Ag3PTe2S2 [Pc] / r2SCAN / mean distance from S to its nearest neighbour: 2.051 Å / mean distance from Te to its nearest neighbour: 2.502 Å